DFT results

tetragonal ThCuPO [P4/nmm] by DFT (r2SCAN) → ΔE_hull 0.0 meV atom⁻¹, E_coh 6.20 eV atom⁻¹, electronic density of states at the Fermi level N(EF) 0.03 per eV per atom, bare Sommerfeld coefficient 0.32 mJ/(mol K²), mass density 9.04 g cm⁻³, E_form (SOC) -2.181 eV atom⁻¹
rhombohedral HgGaSbTe [R3m] by r2SCAN+rVV10 → ΔE_hull 29 meV atom⁻¹, E_coh 2.45 eV atom⁻¹, electronic density of states at the Fermi level N(EF) 0.002 per eV per atom, bare Sommerfeld coefficient 0.020 mJ/(mol K²), mass density 6.88 g cm⁻³, E_form (SOC) -0.189 eV atom⁻¹
tetragonal VWPt14 [P4/mmm] by DFT (r2SCAN) → ΔE_hull 24 meV atom⁻¹, E_coh 6.01 eV atom⁻¹, electronic density of states at the Fermi level N(EF) 0.95 per eV per atom, bare Sommerfeld coefficient 36.0 mJ/(mol K²), mass density 20.32 g cm⁻³, E_form (SOC) -0.227 eV atom⁻¹
monoclinic NaGaGe2O6 [C2/c] by r2SCAN, harmonic → band-edge frequency ratio f_upper/f_lower of the first phononic bandgap calculated with r2SCAN (1 if no gap exists) 1.23, r2SCAN ZPE 72.5 meV atom⁻¹, r²SCAN-calculated S_vib at 298 K 187 J/(mol K)
cubic Cu6InO8 [Fm-3m] by DFT (r2SCAN) → ΔE_hull 15 meV atom⁻¹, E_coh 4.15 eV atom⁻¹, electronic density of states at the Fermi level N(EF) 0.15 per eV per atom, bare Sommerfeld coefficient 5.1 mJ/(mol K²), mass density 5.42 g cm⁻³
TaNbSi4 [C2/m] by DFT (r2SCAN) → ΔE_hull 100 meV atom⁻¹, E_coh 5.91 eV atom⁻¹, electronic density of states at the Fermi level N(EF) 0.27 per eV per atom, bare Sommerfeld coefficient 3.90 mJ/(mol K²), mass density 7.33 g cm⁻³, E_form (SOC) -0.398 eV atom⁻¹
tetragonal CsCo2As2 [I4/mmm] by DFT (r2SCAN) → ΔE_hull 0.0 meV atom⁻¹, E_coh 3.55 eV atom⁻¹, electronic density of states at the Fermi level N(EF) 0.35 per eV per atom, bare Sommerfeld coefficient 4.20 mJ/(mol K²), mass density 6.20 g cm⁻³
rhombohedral TaPd2Au [R-3m] by PBEsol+DMFT → Sommerfeld coefficient γ 5.672 mJ/(mol K²)
rhombohedral La2ZnCoO6 [R-3] by r2SCAN+U → vibrational entropy S_vib at T = 50 K 16 J/(mol K), vibrational entropy S_vib at T = 100 K 59 J/(mol K), vibrational entropy S_vib at T = 200 K 148 J/(mol K), vibrational entropy S_vib at T = 298 K 222 J/(mol K), vibrational entropy S_vib at T = 600 K 376 J/(mol K), vibrational entropy S_vib at T = 1000 K 499 J/(mol K)
tetragonal CaRu2Ge2 [I4/mmm] by PBEsol+DMFT → Sommerfeld coefficient γ 4.710 mJ/(mol K²)
trigonal Na3Sr(BO3)2 [P-3m1] by DFT (r2SCAN) → ΔE_hull 112 meV atom⁻¹, E_coh 5.18 eV atom⁻¹, electronic density of states at the Fermi level N(EF) 0.34 per eV per atom, bare Sommerfeld coefficient 9.6 mJ/(mol K²), mass density 2.75 g cm⁻³
Ta2N [P-31m] by DFT (r2SCAN) → CV at 50 K 14.4 J/(mol K), CV at 100 K 34.5 J/(mol K), CV at 200 K 51.9 J/(mol K), CV at 298 K 60.9 J/(mol K), CV at 600 K 70.5 J/(mol K), CV at 1000 K 73.2 J/(mol K) [experimental value: Ta2N (P63/mmc): heat capacity = 67.8 J/(mol K) (300 K, bulk material)]